DFT (r2SCAN) predicts that the In$_{0.5}$Al$_{0.5}$P/In$_{0.5}$Ga$_{0.5}$P(001) heterojunction with an interfacial Se_P defect (areal density 1.55 × 10¹⁴ cm⁻²) has a relative energy (P site in bulk-like In$_{0.5}$Ga$_{0.5}$P vs. main interface site) of -0.04 eV, a relative energy ΔE (substituting for P in In$_{0.5}$Ga$_{0.5}$P atomic layer 7, main interface site = 0) of -0.03 eV, a solute energy measured from the principal interface site (substitutional for P, third In$_{0.5}$Ga$_{0.5}$P atomic plane) of 0.00 eV, an energy difference ΔE for P-site substitution in the first In$_{0.5}$Ga$_{0.5}$P atomic layer, measured from the main interface site of 0.01 eV, an energy change on moving the impurity from the main interface site to the P site in the second atomic layer of In$_{0.5}$Al$_{0.5}$P of 0.04 eV and a relative energy (P site in bulk-like In$_{0.5}$Al$_{0.5}$P vs. main interface site) of 0.04 eV.
hybrid DFT (HSE06) predicts that Se incorporated on Ge or Si sites at the boundary between the Si$_{0.5}$Ge$_{0.5}$ layer and the underlying Si(110) (areal density 1.19 × 10¹⁴ cm⁻²) (remark: the alloy is an ordered stand-in) has an energy of the substitutional solute deep inside the Si region, relative to the primary interface site of 0.05 eV, an energy difference ΔE for Ge-site substitution in the first Si$_{0.5}$Ge$_{0.5}$ atomic layer, measured from the main interface site of 0.00 eV, an energy change on moving the impurity from the main interface site to the Ge site in the second atomic layer of Si$_{0.5}$Ge$_{0.5}$ of 0.02 eV and a relative energy (Ge site in bulk-like Si$_{0.5}$Ge$_{0.5}$ vs. main interface site) of -0.02 eV.